Ca₂MgSb₂ (Cmc2₁, orthorhombic); HSE06+SOC; ni at 600 K: 5e+15 per cm³; ni at 900 K: 1.6e+17 per cm³
2H-CuGaO₂ (P6₃/mmc, hexagonal); r2SCAN+SOC (remark: The undoped crystal's own electrons and holes change the coefficient by 10 μV/K or more up to 10¹⁸ per cm³ at 900 K, and the second set's often at heavier doping and lower temperature too. Those values hang on the gap, and on giving electrons and holes the same relaxation time. r2SCAN usually makes a gap too narrow. HSE06 gives these bands a gap of 2.44 eV); ni at 900 K: 1.1e+17 per cm³
NiN₂Se₂ (C2/m, monoclinic); HSE06+SOC; ni at room temperature: 2.2e+17 per cm³; ni at 600 K: 1e+19 per cm³; ni at 900 K: 4.3e+19 per cm³
wurtzite-stannite Ag₂HgSnS₄; HSE06+SOC; ni at 600 K: 7.9e+14 per cm³; ni at 900 K: 5e+16 per cm³